Calculations on MgCdSe2 (P-4m2) with r²SCAN+rVV10 yield a conventional cell volume of 108.8 Å³ and a number of formula units Z of 1.
With r2SCAN, we obtain for CaAlGe3 (P-3m1) a unit-cell volume of 1809 Å³, a number of formula units Z of 16 and a volume per atom of 22.61 Å³.
With Stillinger-Weber (force field), we obtain for HgZnS2 (P3m1) a unit cell volume of 89.25 Å³, a number of formula units Z of 1 and a volume per atom of 22.31 Å³.
Calculations on tetragonal PtO with r2SCAN (remark: doubtful: two programs disagree under PBEsol) yield a unit cell volume (4 atoms) of 51.84 Å³ and a volume per atom of 12.96 Å³.
With PBEsol, we obtain for Sn3GeSe8 (C2) a conventional cell volume of 709.6 Å³ and a number of formula units Z of 2.
Calculations on Sr2IrIn3 (P63/mmc) with r2SCAN yield a cell volume (12 atoms) of 301.2 Å³.
With r2SCAN, we obtain for Gd3MgAlSi3O10N2 (I41/a) a unit cell volume (160 atoms) of 1774 Å³.
With PET-OMat-S (machine-learned potential), we obtain for V3MoGe8 (Immm) a cell volume V of 360.6 Å³ and a number of atoms in the cell of 24.
Calculations on Zr3Ti3Pb2 (P-6m2) with r2SCAN yield a conventional cell volume of 166.4 Å³ and a number of atoms in the cell of 8.
Calculations on Sc3AuAl3Sn2 (P-62m) with r2SCAN yield a volume of the conventional unit cell (Z = 1) of 180.2 Å³.
With r2SCAN, we obtain for EuVO4 (I41/a) a volume of the conventional unit cell (24 atoms) of 295.7 Å³.
With SevenNet-l3i5 (machine-learned potential), we obtain for Sn3NO4F3 (R3) a volume of the unit cell (hexagonal axes, 33 atoms) of 613.4 Å³.
With vdW-DF3-opt2, we obtain for Sr2ZrN2 (R-3m) a cell volume V (hexagonal axes) of 289.1 Å³ and a number of atoms in the cell of 15.
Calculations on FeCo7Rh2 (P-1) with r2SCAN yield a unit cell volume of 117.6 Å³ and a number of formula units Z of 1.
With MACE-MPA-0 (machine-learned potential), we obtain for CuAu-type NiPt a conventional cell volume (2 atoms) of 26.79 Å³ and a volume per atom of 13.39 Å³.
Calculations on Cd3SnSe2Te2 (Pmmm) with r2SCAN yield a volume of the conventional unit cell of 212.5 Å³ and a number of formula units Z of 1.
With r²SCAN+SOC, we obtain for HfRhPtIn (I-4m2) a unit-cell volume of 135.9 Å³ and a number of atoms in the cell of 8.
With PBEsol, we obtain for MgCdSc3Ag (I4/mmm) a volume of the conventional unit cell (Z = 4) of 500.4 Å³.
Calculations on Ca2Sn (Pnma) with r²SCAN+rVV10 yield a volume of the unit cell of 375.8 Å³ and a number of formula units Z of 4.
Calculations on CsTaAsPO8 (Cm) with HSE06 yield a unit-cell volume (Z = 2) of 429.7 Å³.
With PET-OMAD-S (machine-learned potential), we obtain for ScAlO3 (I4/mcm) a unit cell volume (20 atoms) of 186.8 Å³ and a volume per atom of 9.342 Å³.
Calculations on Hg2SeTe (P3m1) with Stillinger-Weber (force field) yield a unit cell volume of 123.3 Å³ and a number of atoms in the cell of 4.
With r2SCAN, we obtain for Cu6ZnAl (Fm-3m) a volume of the conventional unit cell (32 atoms) of 383.4 Å³.
Calculations on Ag2PdCoF6 (P-1) with PBEsol yield a cell volume V of 128.7 Å³, a number of formula units Z of 1 and a volume per atom of 12.87 Å³.
With r2SCAN, we obtain for TiMo2Si6 (C222) a conventional cell volume (Z = 2) of 243.2 Å³ and a volume per atom of 13.51 Å³.
With rev-vdW-DF2, we obtain for MAX-phase Ti2AlN a unit cell volume of 104.4 Å³ and a number of formula units Z of 2.
With HSE06, we obtain for Ba3Sr3S2Se4 (C2) a unit cell volume of 778.6 Å³ and a number of atoms in the cell of 24.
Calculations on Ca3MoN3 (P63/m) with r2SCAN yield a volume of the conventional unit cell of 246.4 Å³, a number of atoms in the cell of 14 and a volume per atom of 17.60 Å³.
With r2SCAN, we obtain for ReAl (P4/nmm) a conventional cell volume of 56.32 Å³ and a number of formula units Z of 2.
With r2SCAN, we obtain for Ta9Ir2Cu (P-3c1) a cell volume of 404.6 Å³ and a number of atoms in the cell of 24.
Calculations on LiF2H (R-3m) with PBE+D3(BJ) yield a cell volume V (hexagonal axes, 12 atoms) of 102.4 Å³.
With r2SCAN, we obtain for Zr6PtSb2 (P-62m) a unit cell volume of 198.3 Å³, a number of atoms in the cell of 9 and a volume per atom of 22.03 Å³.